Computed values

When EuSn<sub>3</sub> (P4/mmm, #123) is calculated with optB88-vdW+U, the net moment is 0.00 μB per formula unit.

When GaGe<sub>2</sub>Sb (R3m, #160) is calculated with DFT-r2SCAN, the net moment is 0.00 μB per formula unit.

We ran DFT-r2SCAN on TaMo<sub>2</sub>Te<sub>5</sub>I (Pmmn, #59) and found that its net moment is 0.00 μB per formula unit.

When Cs<sub>3</sub>FeI<sub>2</sub>Br<sub>3</sub>F (Pc, #7) is calculated with r2SCAN+U, the net moment is 0.00 μB per formula unit.